DFT results

crystal  space group  system  functional  result
NaYAs2O7  C2, monoclinic  -1% axial strain in the [100] direction  DFT-PBEsol  E_strained − E_unstrained 0.373 meV atom⁻¹; uniaxial stress σ (positive in tension) -0.825 GPa
beryllium telluride (BeTe)  F-43m, cubic  aluminum incorporated on the beryllium sublattice  r2SCAN with HSE06 band edges  number of unpaired electrons (q = +1) 0.00; number of unpaired electrons (q = 0) 1; number of unpaired electrons (q = -1) 0.00
Fe2Ni7  P-62m, hexagonal  -  DFT-r2SCAN  worst-axis ρ_0λ 14.2 ×10⁻¹⁶ Ω m²; transport spin polarization 64 %
PbSnZnS3  I4mm  -  DFT-PBEsol  DOS within ~0.2 eV of E_F 0.095 states/eV per atom
Ce2Ni2Zn  Immm  -  DFT-r2SCAN  first-neighbor distance r(Ni–Zn) 2.61 Å; first-neighbor distance r(Ce–Ni) 2.73 Å
Li4TaNb3O12  R3, rhombohedral  neutral lithium vacancy, 3a site (0, 0, 0.25), Li-rich conditions  DFT-r2SCAN  E_f (unrelaxed) 5.94 eV
Ca3Mg4In4  Immm, orthorhombic  (114) surface plane  DFT-r2SCAN  vacuum work function 3.61 eV
Sb2TeSe5  Cmcm  -  r2SCAN+rVV10  worst-axis ρ_0λ 883 ×10⁻¹⁶ Ω m²
Rb2YNpSe4  P2/m, monoclinic  -  r2SCAN+rVV10 shifted to the HSE06 gap  calculated energy difference ΔE (absorption onset minus band gap) 0.03 eV; direct absorption onset at α = 10 μm⁻¹ 2.39 eV; direct contribution to the absorption coefficient at 589 nm 6.3 per μm; maximum theoretical PV efficiency for a 0.5-micrometer-thick absorber (direct absorption only) 28.3 %
Ca2Pd2Ag  Immm  (011) surface, ending in Ca over Pd  DFT-r2SCAN  displacement of surface calcium atoms away from the middle of the slab 0.01 Å
Ga4AlP5  I-4m2  -  GFN1-xTB (tight binding)  lowest Γ-point phonon frequency excluding acoustic modes (imaginary reported as negative) 69.62 cm-1
Ce3In  Pm-3m, cubic  neutral indium vacancy, In-rich conditions  DFT-r2SCAN  E_f (unrelaxed) 3.17 eV; change in net magnetic moment 2.7 Bohr magnetons